Na (Im-3m) by revPBE -> cell volume (2 atoms) 78.64 Å³, volume per atom 39.32 Å³
Ag5AuSn2 (Amm2) by PBEsol -> unit cell volume 291.3 Å³, number of atoms in the cell 16, volume per atom 18.21 Å³
Ba2Sr3(BO3)3Cl (C2221) by r²SCAN -> conventional cell volume (72 atoms) 1125 Å³
Ca2Ru2BP2 (C2/m) by r²SCAN -> volume of the conventional unit cell (14 atoms) 248.6 Å³
Ge2SeTe (Cm) by PBEsol -> volume of the conventional unit cell 192.3 Å³, number of formula units Z 2
BN (F-43m) by HSE06+D3 -> conventional cell volume (Z = 4) 45.92 Å³, volume per atom 5.740 Å³
elpasolite Cs2AgBiBr6 by HSEsol -> cell volume 1406 Å³, number of formula units Z 4
LaMgSiN3 (Cc) by HSE06 -> cell volume 321.6 Å³, number of formula units Z 4